DFT results

DFT (r2SCAN) predicts that BaSi6N8 in Imm2 has an isochoric specific heat capacity (298 K) of 0.519 J/(g K). r2SCAN shifted to the HSE06 gap gives CaCuO2 in Cmcm a calculated absorption edge offset above Eg of 0.16 eV, a threshold energy for direct absorption of 10 per micrometer of 3.78 eV, a coefficient of direct absorption for 589 nm light of 0.00 per μm and an ideal solar conversion efficiency of a 0.5 micron thick PV cell without phonon-assisted absorption of 0.6 %. DFT (r2SCAN) gives LaNiZn4 in P-6m2 a magnitude of the Ni quadrupole coupling constant of 3.85 MHz and a highest-frequency Ni NQR line of 1.93 MHz. r2SCAN+SOC predicts that SrAgPaS4 in Imma has a valence-band spin splitting of 0.00 meV, a valence-band spin-splitting strength αv of 0.00 eV Å, a conduction-band spin splitting of 0.00 meV and a spin-splitting coefficient αCB of 0.00 eV Å. DFT (r2SCAN) gives CeRu4B4 in I41/acd an absorptive part of the interband relative permittivity at 3 eV of 19 and an absorptive part of the interband relative permittivity at 5 eV of 8.3. DFT (r2SCAN) gives VMo2B2 in Cmmm a PDOS(EF) of vanadium 3d orbitals per eV per atom of V of 0.97, a PDOS(EF) of molybdenum 4d orbitals per eV per atom of Mo of 0.46 and a PDOS(EF) of boron 2p orbitals per eV per atom of B of 0.067. DFT (r2SCAN) predicts that Sc3NiPd in P2_1/m has a hyperbolic spectral bandwidth Δ(ħω) of 0.00 eV and a mean interband ε″ (800–2500 nm) of 33. optPBE-vdW predicts that a neutral tantalum antisite on the nickel site in TaNi3 in Pm-3n (simulation box of 32 atoms) has a near-Fermi-level density of states (DOS, window half-width ≈ 0.4 eV) of 0.672 states/eV per atom. PBEsol+DMFT at 600 K with a fixed double counting predicts that Mn3Co8Si5 in Pm-3m has a smaller of the magnetic-ion shares of the valence and conduction band edge states in DMFT, taken as 0 when no gap exists or a wide band sets it of 0.00 %. r2SCAN+rVV10 with HSE06 band edges gives ML PtSe2 on a CoSi2(111) electrode (remark: this method failed a lab check: a barrier's change between two contacts, against spectra) an Ec − EF at the interface of 0.844 eV and an EF − Ev at the interface of 0.897 eV. DD-RSH-CAM gives interstitial zinc in anatase titanium(IV) oxide (remark: further charges may be stable) a (2+/+) double donor level above the valence band of 3.98 eV. r2SCAN+SOC gives electrons in ScGaO3 in C2/c a Seebeck coefficient (1e+18 cm⁻³ doping, 300 K) of -414 μV/K, a Seebeck coefficient (1e+19 cm⁻³ doping, 300 K) of -222 μV/K, a Seebeck coefficient (1e+20 cm⁻³ doping, 300 K) of -76 μV/K and a Seebeck coefficient (1e+21 cm⁻³ doping, 300 K) of -50 μV/K. DFT (r2SCAN) predicts that Ti2GeO2 in C2/m has a crystallographic density Dx of 5.36 g/cm3, an E_compound − E_competing phases of 113 meV/atom, an atomization energy per atom of 5.97 eV atom⁻¹ and an electronic DOS g(EF) of 0.45 per eV per atom. DFT-PBEsol gives In3AsSb2 in P-3m1 (P-3m1 configuration, 17% heteroatomic pairs) a calculated Eg of 0.00 eV. optPBE-vdW gives Cu2HgSnTe3Se in Cm a mean atomic volume of 30.3 Å³/atom. r2SCAN+rVV10 predicts that a film of C15 ScNi2(110) on orthorhombic Mo2C(010) has a work of separation of 4.69 J/m2, a d_min (film–substrate) of 1.84 Å and a contact potential difference Φ(film) − Φ(substrate) of -0.185 eV. DFT (r2SCAN) gives LaY2Mg3Ir2Pt in Amm2 a CIELAB lightness L* of 79, a CIELAB a* of 2, a CIE 1976 b* coordinate of -1 and a chroma C* of 2. r2SCAN+rVV10 shifted to the HSE06 gap gives BaHfSeS2 in P4/mmm a calculated absorption edge offset above Eg of 0.42 eV, a threshold energy for direct absorption of 10 per micrometer of 2.17 eV, a coefficient of direct absorption for 589 nm light of 8.5 per μm and an ideal solar conversion efficiency of a 0.5 micron thick PV cell without phonon-assisted absorption of 20.8 %. hybrid DFT (HSE06) predicts that ordered In0.5Al1.5SeTe2 in Imm2 has a calculated Eg of 0.00 eV. r2SCAN+U predicts that MgCr3(SO4)6 in P1 has a magnetization M of 0.24 μB per atom. DFT (r2SCAN) predicts that a neutral O vacancy in WO3 in P21/c has a change in net spin moment caused by a single vacancy of 0.00 μB. r2SCAN+SOC gives electrons in α-zinc(II) sulfate a Seebeck coefficient (1e+18 cm⁻³ doping, 300 K) of -397 μV/K, a Seebeck coefficient (1e+19 cm⁻³ doping, 300 K) of -207 μV/K and a Seebeck coefficient (1e+20 cm⁻³ doping, 300 K) of -65 μV/K. DFT (r2SCAN) gives CaZn2 in P6/mmm a CIELAB lightness L* of 86, a CIELAB a* of 3, a CIE 1976 b* coordinate of 0.00 and a chroma C* of 3. DFT (r2SCAN) gives BaSrGa4O8 in Imm2 (remark: signs depend on the cell's orientation) a piezoelectric strain tensor component d15 of 4.9 pC/N, a piezoelectric strain tensor component d24 of -2.2 pC/N, a piezoelectric strain tensor component d31 of 1.9 pC/N, a piezoelectric strain tensor component d32 of 5.8 pC/N and a piezoelectric strain tensor component d33 of -12.4 pC/N. DFT (r2SCAN) predicts that V2Ni6Pd in C2/m has a ħω_p (intraband, unscreened) of 2.89 eV, a lowest unscreened intraband plasma energy over electric-field directions of 2.52 eV, a lowest-energy plasmon of 11.11 eV, a −ε1/ε2 at 633 nm of 0.15, a solar absorptance of an opaque sample of 32 % and a T_vis of a 10 nm film of 8 %. GAM gives ordered AuMg0.5Zn0.5 in P4/mmm a formation energy from the elements of -0.28 eV atom⁻¹. Measurements on unstrained IrSb3 (skutterudite, Im-3) find a thermal conductivity of 9 W/(m K) (300 K) and a thermal conductivity of 20 W/(m K) (polycrystal, 298 K, hot-pressed). DFT (r2SCAN) predicts that iridium triantimonide in Im-3 (ε_biax = -0.8% in the (111) plane) has a lowest Γ-point phonon frequency excluding acoustic modes (imaginary reported as negative) of 85.32 cm^-1, a directionally averaged lattice thermal conductivity κL at room temperature of 18.27 W/(m K), a lattice contribution to the thermal conductivity normal to the c axis at room temperature of 18.39 W/(m K), a c-axis component of the lattice thermal conductivity tensor at room temperature of 18.03 W/(m K) and a directionally averaged lattice thermal conductivity at room temperature without isotope scattering of 18.46 W/(m K). DFT (r2SCAN) predicts that a dilute Si solute in CoRu3 in P-6m2 (remark: it replaces Co) has a solution enthalpy at the solid solubility limit of 0.20 eV and a relaxation volume ΔV_rel of 1.4 Å³ per solute atom. HISS predicts that the (100) ordered SnAs0.8P0.2 surface in I4/mmm (t_film = 4.0 Å) has a calculated Eg of 0.00 eV. DFT (r2SCAN) predicts that ordered Hf0.2Ti0.8Fe in P4/mmm has an absorptive part of the interband relative permittivity at 3 eV of 32 and an absorptive part of the interband relative permittivity at 5 eV of 10. r2SCAN with HSE06 band edges predicts that Be3Au on amorphous HfO2 (remark: a learned potential made the glass; doubtful) has an EF − Ev at the interface of 4.291 eV. hybrid DFT (HSE06) gives AgCu2HS2O10 in C2/m a calculated Eg of 1.45 eV.